At the r2SCAN meta-GGA level, Sr2Rh4IrSb3 (P-4m2) shows a density of states at the Fermi energy of 0.54 per eV per atom.

At the r2SCAN meta-GGA level, CuNiSe2 (Pc, No. 7) shows a density of states at the Fermi energy of 0.49 per eV per atom.

At the r2SCAN+rVV10 level, Ag5Au2Te4 (C2/m, No. 12) shows a density of states at the Fermi energy of 0.27 per eV per atom.

At the r2SCAN meta-GGA level, Ca5Pd2Ag2 (Cmce, No. 64) shows a density of states at the Fermi energy of 0.54 per eV per atom.

According to r2SCAN meta-GGA, CaRh4In8 (I4/mmm) has a density of states at the Fermi energy of 0.48 per eV per atom.

At the r2SCAN meta-GGA level, BaZn3Al2 (Cmcm, No. 63) shows a density of states at the Fermi energy of 0.28 per eV per atom.

According to r2SCAN meta-GGA, CePtSn (P-62m, No. 189) has a density of states at the Fermi energy of 0.32 per eV per atom.

According to r2SCAN meta-GGA, V6Ge2P (P-62m, No. 189) has a density of states at the Fermi energy of 0.71 per eV per atom.

At the r2SCAN meta-GGA level, PdGaSb (F-43m, No. 216) shows a density of states at the Fermi energy of 0.32 per eV per atom.

According to r2SCAN meta-GGA, CaZnAl2 (Cmcm) has a density of states at the Fermi energy of 0.30 per eV per atom.

According to r2SCAN meta-GGA, La5CoRh (P21/m, No. 11) has a density of states at the Fermi energy of 0.87 per eV per atom.

At the r2SCAN meta-GGA level, ZrCu3Si2 (C2/m, No. 12) shows a density of states at the Fermi energy of 0.25 per eV per atom.

At the r2SCAN meta-GGA level, La4C5 (Pbam, No. 55) shows a density of states at the Fermi energy of 0.46 per eV per atom.

According to r2SCAN meta-GGA, SrMg8Al4 (I4/mmm, No. 139) has a density of states at the Fermi energy of 0.40 per eV per atom.

According to r2SCAN meta-GGA, La2IrPdGe4 (Amm2) has a density of states at the Fermi energy of 0.48 per eV per atom.

At the r2SCAN meta-GGA level, CaCuSn2 (P21/m, No. 11) shows a density of states at the Fermi energy of 0.27 per eV per atom.

At the r2SCAN meta-GGA level, ordered Ta0.75Nb0.25 (Fm-3m, No. 225) shows a density of states at the Fermi energy of 1.27 per eV per atom.

According to r2SCAN meta-GGA, Y5InSn2 (I4/mcm, No. 140) has a density of states at the Fermi energy of 0.52 per eV per atom.

According to r2SCAN meta-GGA, Y2AgZn5 (Cmcm, No. 63) has a density of states at the Fermi energy of 0.49 per eV per atom.

According to r2SCAN meta-GGA, MgIn2As2 (P63/mmc) has a density of states at the Fermi energy of 0.073 per eV per atom.

According to r2SCAN meta-GGA, YCuBN (P4/nmm, No. 129) has a density of states at the Fermi energy of 0.29 per eV per atom.

At the r2SCAN meta-GGA level, V3C (Pmmn, No. 59) shows a density of states at the Fermi energy of 0.56 per eV per atom.

According to r2SCAN meta-GGA, AuCu3-type ScIn3 (Pm-3m) has a density of states at the Fermi energy of 0.52 per eV per atom.

According to r2SCAN+rVV10, YBi2 (I4/mcm, No. 140) has a density of states at the Fermi energy of 0.39 per eV per atom.